Calculated properties

r²SCAN+rVV10 gives SbPS4 [C2221] an energy above hull of 83 meV/atom, a cohesive energy of 3.34 eV/atom, a density of 3.04 g/cm³ and a formation energy with spin-orbit coupling of -0.231 eV/atom. r²SCAN predicts that tetragonal La₆InBi [P4/mmm] (remark: metallic, and in good metals electrons carry most of the heat) has a bulk over shear modulus of 1.86, a longitudinal sound speed of 3.08 km/s, a transverse sound speed of 1.72 km/s, a mean sound speed of 1.91 km/s, a Debye temperature of 178 K and a minimum lattice thermal conductivity of 0.35 W/(m K). r²SCAN+DMFT at 600 K gives orthorhombic Na₂CrN₂ [Ibam] (double counting: following, bands: r2scan, kelvin: 600) a magnetic ions' share of the states at the poorer edge of the gap by DMFT, taken as 0 if there is no gap or a wide band sets it of 0.00 %. r²SCAN+rVV10 predicts that orthorhombic Tl₆Ti₂O₆S [Pmmn] has a calculated band gap of 1.69 eV. r²SCAN gives monoclinic Ba₈PtAu₂ [C2/m] a volume of 48.8 Å³/atom. r²SCAN predicts that the (130) surface plane of orthorhombic LiTa₄B₅ [Cmcm] has a surface energy of 2.76 J/m2. r²SCAN+rVV10 predicts that monoclinic Tl₂YScS₄ [P2/m] has a mean Bader charge (Tl) of 0.62 e, a mean Bader charge (Y) of 2.01 e, a mean Bader charge (Sc) of 1.88 e and a mean Bader charge (S) of -1.28 e. PBEsol gives tetragonal LiLu₂AuO₂Te₂ [P4̄m2] (remark: without LO-TO splitting) a highest zone-center phonon frequency of 493 cm-1. HSE06 gives trigonal TiNbAu [P3̄m1] a volume of 16.8 Å³/atom. r²SCAN predicts that tetragonal ScHfZnAl [P4mm] has an electrons per atom (filled shells, Al 3p) of 2.5 and a band centre from the Fermi level (filled shells, Al 3p) of -2.92 eV. PET-OMat-S (machine-learned potential) gives rhombohedral La₂SnTe [R3̄m] a bulk modulus of 45 GPa. r²SCAN+U+rVV10 predicts that trigonal Rb₃Fe₂Cl₉ [P3̄m1] has a Neel temperature of 123 K, a mean field temperature of 259 K, a Curie Weiss temperature of -345 K, a magnon bandwidth of 25 meV, a fastest magnon speed of 10 km/s and a slowest magnon speed of 8.3 km/s. r²SCAN predicts that Y2HfS5 [Pnma] has a rms displacement along one axis (S, 0 K) of 4.9 pm, a rms displacement along one axis (S, 300 K) of 8.0 pm, a rms displacement along one axis (Y, 0 K) of 3.9 pm, a rms displacement along one axis (Y, 300 K) of 8.1 pm, a rms displacement along one axis (Hf, 0 K) of 3.1 pm and a rms displacement along one axis (Hf, 300 K) of 7.2 pm. SevenNet-l3i5 (machine-learned potential) gives tetragonal Ni₂CuAl₄ [I4/mmm] a bulk modulus of 143 GPa. HSE06 gives monoclinic Cu₂Mg(PO₄)₂ [P2₁/c] a largest atomic moment of 0.76 μB, a magnetisation of 0.00 T and a lead of parallel spins over the best other order of -2 meV per magnetic atom. r²SCAN+rVV10 predicts that rhombohedral Li₃Y₃PuSe₈ [R3̄m] has a field gradient Vzz (Li) of 0.018 ×10²¹ V/m², a field gradient's asymmetry (Li) of 0.12, a quadrupole coupling size (Li) of 0.018 MHz, a highest NQR line (Li) of 0.009 MHz, a field gradient Vzz (Y) of 1.06 ×10²¹ V/m² and a field gradient's asymmetry (Y) of 0.49. r²SCAN gives monoclinic Sc₆As₂PTe₃ [C2/m] a plasma frequency of 2.92 eV, a rms Fermi velocity of 4.12 ×10⁵ m/s, a resistivity times mean free path of 25.2 ×10⁻¹⁶ Ω m², a lowest plasma frequency of 1.94 eV, a highest plasma frequency of 3.57 eV and a resistivity times mean free path along best axis of 17.4 ×10⁻¹⁶ Ω m². r²SCAN+rVV10 with HSE06 band edges gives the pyrite-type RuSe₂(100)/rhombohedral LaCuO₂(011̄2) interface a valence offset (film less substrate) of 0.32 eV and a conduction offset (film less substrate) of -2.27 eV. MACE-MPA-0 (machine-learned potential) predicts that tetragonal ordered Ge₀.₆₂₅Si₀.₃₇₅ [P4̄m2] has a formation energy of 0.01 eV/atom. G0W0+BSE predicts that 6H-cadmium diiodide [P3m1] has a binding energy of the lowest direct exciton of 0.430 eV and a refractive index at 589 nm with excitons of 2.448. In experiments on CdI2 (phase not stated), the exciton binding energy is 0.41 eV (single crystal, metastable exciton X2 near 6 eV, above the fundamental edge, reflectivity) and the refractive index is 2.7 (at 600 nm). r²SCAN+rVV10 with HSE06 band edges gives the Va_{Cd} defect in tetragonal Cd₄BeSe₅ [I4̄] (remark: further charges may be stable) a zero phonon line (electron capture at charge -1) of 0.98 eV, a relaxation energy (electron capture at charge -1) of 0.52 eV, a mean phonon energy (electron capture at charge -1) of 26 meV, a lower bound on the Huang Rhys factor (electron capture at charge -1) of 20.3, a classical barrier to nonradiative capture (electron capture at charge -1) of 0.10 eV and an emission peak if radiative (electron capture at charge -1) of 0.46 eV. r²SCAN predicts that the interface between Ta₂Ni and Cd₂SeTe(001) has an interface energy of 0.61 J/m². r²SCAN+rVV10 gives triclinic Lu₆IrBr₁₀ [P1̄] a site moments (Ir) of -0.04 μB. PET-OMat-S (machine-learned potential) gives MgRh5 [R32] a lowest optical phonon at the zone centre (negative if imaginary) of 91.12 cm⁻¹. r²SCAN gives orthorhombic Sc₆Pd₅Ge [Immm] an electrons per atom (filled shells, Ge 4p) of 3.4 and a band centre from the Fermi level (filled shells, Ge 4p) of -2.85 eV. r²SCAN predicts that orthorhombic NbMnGe [Pnma] has a quadrupole coupling size (Mn) of 14.3 MHz, a highest NQR line (Mn) of 4.16 MHz, a field gradient Vzz (Ge) of -1.20 ×10²¹ V/m², a field gradient's asymmetry (Ge) of 0.17, a quadrupole coupling size (Ge) of 5.67 MHz and a highest NQR line (Ge) of 0.943 MHz. r²SCAN gives a dilute C solute on Se's site in Cu3SbSe4 [I-42m] (remark: with a chemical potential of -0.34 eV for the replaced atom) a heat of solution from its element of 3.23 eV. r²SCAN+DMFT at 600 K with a fixed double counting, paramagnetic predicts that Co9Al [P4/m] (double counting: fixed, bands: r2scan, kelvin: 600) has a paramagnet's gap by DMFT of 0.0 eV, a paramagnet's largest lasting local moment along one axis by DMFT of 1.04 μB and a largest instantaneous local moment along one axis by DMFT of 1.66 μB. r²SCAN+U gives rhombohedral Sr₄Ca₃MnO₈ [R3̄m] a rms displacement at 298 K (Sr, c) of 0.080 Å, a rms displacement at 298 K (Sr, perpendicular to c) of 0.075 Å, a rms displacement at 298 K (Ca, c) of 0.072 Å, a rms displacement at 298 K (Ca, perpendicular to c) of 0.081 Å, a rms displacement at 298 K (Mn, c) of 0.123 Å and a rms displacement at 298 K (Mn, perpendicular to c) of 0.177 Å. rev-vdW-DF2 gives tetragonal Zr₃TaV₄Ge₄ [I4mm] a volume of 16.5 Å³/atom. r²SCAN predicts that cubic CoRhAl₂ [Fm3̄m] has a formation energy of -0.83 eV/atom. r²SCAN+rVV10 gives tetragonal La₄YON₄ [I4/m] a density of 6.85 g/cm³, an energy above competing phases of 43 meV/atom, a cohesive energy of 6.33 eV/atom and a states at Fermi level of 0.18 per eV per atom.